compound  symmetry  system  method  remark  result
Am1 H6 Ir1 Na1  F-43m, cubic  -  r2SCAN meta-GGA  -  net spin moment 0.78 μB/atom
Hf1 Pd2 Ti3  P4mm, tetragonal  -  r2SCAN meta-GGA  -  shortest Ti–Pd bond length 2.72 Å; shortest Hf–Pd bond length 2.88 Å
Sr2CaP2  Ibam  self-trapped electron  r²SCAN+rVV10  no self-trapped carrier was found  polaron binding energy 0.00 eV
As2 Cu2 Li1 Lu1  P-3m1, trigonal  -  r2SCAN meta-GGA  -  ρλ along the worst axis 134 ×10⁻¹⁶ Ω m²
Zn6Ga2Al  C2/m  -  r2SCAN meta-GGA  -  real part of the relative permittivity at 633 nm -29; ε2 at 633 nm 40
Li4 Np1 O5  I4/m, tetragonal  -  r²SCAN+rVV10  -  D_calc 5.94 g/cc; energy relative to competing phases -45 meV atom⁻¹; cohesive energy of the solid 5.21 eV atom⁻¹
Ca1 Hf1 N2  R-3m, rhombohedral  -  PET-OMAD-S (machine-learned potential)  -  bulk modulus B 169 GPa
Ba1 Bi1 P2 Pd4  P4/mmm, tetragonal  -  r2SCAN meta-GGA  -  reflectivity (450 nm) 42 %; reflectivity (550 nm) 51 %; reflectivity (633 nm) 63 %; reflectivity (650 nm) 64 %
Th2Te3O11  P21/c  -  HSE06 hybrid DFT  -  calculated band gap 4.23 eV
Ti3Rh2Ir  P4/mmm  -  r2SCAN meta-GGA  -  reflectivity (450 nm) 51 %; reflectivity (550 nm) 51 %; reflectivity (633 nm) 54 %; reflectivity (650 nm) 54 %
Ta1 W1  Fd-3m, cubic  -  r2SCAN meta-GGA  -  orientation-averaged linear expansion coefficient α(300 K) 5.5 ppm/K; linear thermal expansivity α averaged over the range 300–1000 K 5.8 ppm/K; fully quasi-harmonic thermal expansion coefficient at 300 K 5.6 ppm/K; electronic thermal expansion coefficient αel 0.1 ppm/K; thermodynamic Gruneisen parameter (300 K) 1.75; thermal pressure slope αV·KT at 300 K 4.2 MPa/K
Ru2 Si2 Th1  I4/mmm, tetragonal  antimony dissolved at low concentration  r2SCAN meta-GGA  it replaces Si  solution enthalpy at the solid solubility limit 0.39 eV; change in volume on solute incorporation 8.9 Å³ per solute atom
FrSb2S4  P-1  -  r²SCAN+rVV10  -  calculated smallest valence-to-conduction band separation at the same k-point 1.85 eV; calculated fundamental gap including spin–orbit effects 1.45 eV; calculated minimum direct band gap with spin-orbit coupling 1.84 eV
GdFe6Sn6  Cmcm  -  r2SCAN meta-GGA  metallic, and in good metals electrons carry most of the heat  ratio of bulk modulus to shear modulus 1.58; speed of longitudinal sound waves 4.62 km/s; vt 2.71 km/s; mean sound velocity vm 3.00 km/s; TD 343 K; κ_min 0.82 W/(m·K)
CoPt3Mn4  C2/m  -  HSE06 hybrid DFT  not the ground state  calculated band gap 0.00 eV
antiperovskite lithium oxychloride  -  -  r2SCAN meta-GGA  -  shear modulus G 44 GPa; Young modulus 104 GPa
Mg1 O12 W6  R3, rhombohedral  -  DFT (PBEsol)  -  shear modulus G 66 GPa; Young modulus 168 GPa
BaMnP2O7  P21/c  -  r²SCAN+U  -  bulk modulus B 61 GPa
Ag1 Al5  P-3m1, trigonal  -  EAM (force field)  -  average volume per atom 16.6 A^3/atom
rock-salt ErSb  Fm-3m  holes  r²SCAN + SOC  The undoped crystal's own electrons and holes change the coefficient by 10 μV/K or more up to 10²¹ per cm³ at 300 K, up to 10²¹ at 600 K and up to 10²¹ at 900 K, and the second set's often at heavier doping and lower temperature too. Those values, of which some even have their sign reversed, hang on the overlap, and on giving electrons and holes the same relaxation time. r2SCAN can close a real gap. In the DFT code and without spin-orbit coupling, HSE06 gives these bands no gap  max. power factor/τ (T = 300 K) 0.037 ×10¹⁰ W/(m K² s); max. power factor/τ (T = 600 K) 0.23 ×10¹⁰ W/(m K² s); max. power factor/τ (T = 900 K) 0.66 ×10¹⁰ W/(m K² s)
Ta5V  Cmmm  -  r2SCAN meta-GGA  -  net spin moment 0.00 μB/atom
Fe1 La3 Li1 O8 Sr1  Amm2, orthorhombic  -  r²SCAN+U  -  TCW -40 K
P1 Pd1 Zr1  Pnma, orthorhombic  -  r2SCAN meta-GGA  -  electric field gradient Vzz at Zr 1.33 ×10²¹ V/m²; asymmetry parameter of the electric field gradient at Zr 0.88; size of the Zr NMR quadrupolar coupling CQ 5.68 MHz; highest-frequency Zr NQR line 1.53 MHz; electric field gradient Vzz at P 4.58 ×10²¹ V/m²; asymmetry parameter of the electric field gradient at P 0.31
Se4 Ta1 W1  Pmma, orthorhombic  isolated sheet, 2-layer stack  r2SCAN meta-GGA  -  density of states N(E) averaged over approximately EF ± 0.2 eV 0.467 states/eV per atom
ZrRu on InP(110)  -  -  r2SCAN meta-GGA  -  interfacial energy 0.22 J/m²
Mo1 Pt4 W1  P4/mmm, tetragonal  uniaxially strained by +2.4% along [001], zero transverse strain  HSE06 hybrid DFT  without LO-TO splitting  ω_max(Γ) 232 cm⁻¹
Ba1 Hg4  I4/mmm, tetragonal  -  r2SCAN meta-GGA  -  average QTAIM charge of Ba 1.35 e; average QTAIM charge of Hg -0.34 e
Be1 Na1 P1  P-6m2, hexagonal  (11-20) slab, d_slab = 20.1 Å  DFT (PBEsol)  -  surface ionization energy 4.04 eV
Ba3 Pd8 Pt1  R-3m, rhombohedral  -  r2SCAN meta-GGA  -  absorption cross section per unit volume of a small sphere in water from 400 to 700 nm 15 μm²/μm³; absorption cross section per unit volume of a small sphere in water from 700 to 1350 nm 5.3 μm²/μm³
Fe7 O8  P-1, triclinic  -  r²SCAN+U  not an altermagnet  maximum spin polarization of the current over all directions 0.00 %; maximum altermagnetic spin splitting 0.00 eV; average altermagnetic (AM) splitting of opposite-spin bands 0.000 eV
Pd1 Sc1 Y1 Zn1  Amm2, orthorhombic  -  rMS-RPBEl  -  density of states N(E) averaged over approximately EF ± 0.2 eV 0.841 states/eV per atom; average Fermi velocity 3.171 10⁵ m/s
Hf3 Ir4 Sc1  Pmmm, orthorhombic  -  r2SCAN meta-GGA  -  ΔEf -1.00 eV atom⁻¹